DFT results

G0W0+BSE run on C10H16N2O2 (P-1) finished: binding energy E_b of the lowest-energy direct exciton = 1.435 eV, energy of the lowest optically active exciton = 3.910 eV, RI at 589 nm (incl. excitons) = 1.737
r²SCAN+U run on trigonal BiCoRhO6 (P312) finished: σ_abs/V for a small spherical nanoparticle in water at λ = 400–700 nm = 16 μm²/μm³, σ_abs/V for a small spherical nanoparticle in water at λ = 700–1350 nm = 16 μm²/μm³
PBEsol+SOC run on B2 WMo finished: plasma frequency ω_p = 7.2 eV, square root of the mean-square Fermi velocity = 0.77 ×10⁶ m/s, Allen–Dynes logarithmically averaged phonon energy = 21 meV, α²F(ω)/ω-weighted RMS phonon energy = 23 meV, product λ⟨ω²⟩ of electron-phonon coupling strength and mean-square phonon energy = 180 meV², median phonon energy weighted by α²F(ω)/ω = 23 meV
EAM (force field) run on Ta2NiMo6 (C2/m) finished: bulk elastic modulus = 217 GPa
DFT-r2SCAN run on orthorhombic La4AuGaN (Cmcm) finished: Drude plasma energy ħΩ_p = 1.92 eV, square root of the mean-square Fermi velocity = 2.04 ×10⁵ m/s, electrical resistivity times electron MFP = 30.0 ×10⁻¹⁶ Ω m², plasma frequency along the direction where it is lowest = 0.95 eV, largest principal plasma frequency = 2.28 eV, figure of merit ρλ along the optimal transport axis = 21.4 ×10⁻¹⁶ Ω m²
DFT-PBEsol run on Cu3AsS4 (I-42m), +2% uniaxial strain along [100] finished: lowest ω_opt(Γ) (< 0 if imaginary) = 75.08 cm⁻¹
HSE06+SOC run on tetragonal Cu2GaBS4 (I-4), hole carriers finished: highest power factor normalised by the relaxation time at 300 K with a Seebeck coefficient of magnitude no less than 100 microvolts per K = 23 ×10¹⁰ W/(m K² s)
DFT-r2SCAN run on monoclinic Cu2MnGeTe2S2 (C2), T = 300 K finished: 3rd-order/2nd-order force ratio in percent for thermal displacements with classical statistics = 22, four-phonon share of heat-carrying phonon scattering in per cent = 13, coherence contribution to lattice thermal conductivity in percent = 2
HSE06+SOC run on hexagonal Zr2NiP2 (P63/mmc), hole carriers finished: thermopower S with 1e+18 carriers/cm³ at 300 K = -7 μV/K, thermopower S with 1e+20 carriers/cm³ at 300 K = -5 μV/K, thermopower S with 1e+21 carriers/cm³ at 300 K = 0 μV/K
DFT-r2SCAN run on BaRh2Zn3 (P6/mmm) finished: average Bader volume of Ba = 25.1 Å^3, average Bader volume of Rh = 20.5 Å^3, average Bader volume of Zn = 15.7 Å^3
DD-r²SCANH with spin-orbit coupling run on orthorhombic BaCaZnP2 (Cmc21) finished: bandgap difference (lowest direct − fundamental, DD-r2SCANH) = 0.14 eV
DFT-r2SCAN run on cubic Rh7Si (Fm-3m) finished: shortest Rh–Rh bond length = 2.67 angstrom, d_NN(Rh–Si) = 2.67 angstrom
DFT-r2SCAN run on monoclinic La3Cu4Ga2 (C2/m) finished: Drude plasma energy ħΩ_p = 3.26 eV, square root of the mean-square Fermi velocity = 3.34 ×10⁵ m/s, electrical resistivity times electron MFP = 16.8 ×10⁻¹⁶ Ω m², plasma frequency along the direction where it is lowest = 2.84 eV, largest principal plasma frequency = 3.59 eV, figure of merit ρλ along the optimal transport axis = 15.1 ×10⁻¹⁶ Ω m²
DFT-r2SCAN run on CaPbO3 (Pnma) finished: ΔE_f = -1.95 eV per atom
r²SCAN+rVV10 with HSE06 band edges run on tetragonal GeO2(100)/orthorhombic SnS(100) interface finished: hole barrier from GeO2 into SnS = -3.55 eV, electron barrier from SnS into GeO2 = -1.03 eV
DFT-PBEsol run on monoclinic CuO (C2/c) finished: calculated energy gap = 0.00 eV